crystal & space group & method & L* & a* value & CIELAB b* & CIELAB chroma \\
\hline
intermetallic Li4Au5 & I4/mmm & r2SCAN & 85 & 0.00 & 9 & 9 \\
rock-salt YAs & Fm-3m & r2SCAN & 66 & 1 & 0.00 & 1 \\
intermetallic Ca2LaNi4Al2 & C2/m & r2SCAN & 79 & 0.00 & 1 & 1 \\
intermetallic Y2Pt3Al & P63/mmc & r2SCAN & 77 & 3 & 2 & 4 \\
intermetallic BaRh2Sn2 & Fddd & r2SCAN & 70 & 1 & 1 & 1 \\
intermetallic Sc2In3Ga3 & Pmmm & r2SCAN & 87 & -2 & 5 & 5 \\
Pd4AgSb & C2/m & r2SCAN & 81 & 1 & 6 & 6 \\
LaAuZn2Ge & I4mm & r2SCAN & 79 & 0.00 & 2 & 3 \\
PuNi3-type GdFe3 & R-3m & r2SCAN & 79 & 1 & 3 & 3 \\
Y4GeS3 & I4/mmm & r2SCAN & 60 & -5 & 0.00 & 5 \\
neodymium manganese silicide NdMn2Si2 & I4/mmm & r2SCAN & 76 & -5 & 3 & 6 \\
Au2MnAl & Fm-3m & r2SCAN & 78 & 5 & 3 & 6 \\
intermetallic Sc6PdGa5 & Cmmm & r2SCAN & 78 & 1 & 4 & 4 \\
intermetallic Pd4Ga3Al & R3 & r2SCAN & 81 & -4 & 5 & 6 \\
intermetallic Sc3Pd2In & P4/mmm & r2SCAN & 74 & 0.00 & 17 & 17 \\
tetragonal V5Si3 & - & r2SCAN & 79 & 0.00 & 2 & 2 \\
intermetallic MgZrAu2Zn2 & P-3m1 & r2SCAN & 74 & 2 & -2 & 3 \\
ScHfB4 & Immm & r2SCAN & 70 & -3 & -6 & 6 \\
zirconium silicide Zr5Si3 & I4/mcm & r2SCAN & 75 & 0.00 & 4 & 4 \\
intermetallic TiIr3Zn2 & Cmmm & r2SCAN & 76 & 1 & -2 & 2 \\
intermetallic HfTi3Ru4 & Pmmm & r2SCAN & 81 & 0.00 & 0.00 & 0.00 \\
SrAu9Sn2 & R-3m & r2SCAN & 80 & 5 & 1 & 5 \\
potassium copper cobalt selenide KCuCoSe3 & P21/m & r2SCAN & 68 & -3 & 3 & 4 \\
intermetallic La2Au2Ga3 & C2/m & r2SCAN & 81 & -2 & 5 & 6 \\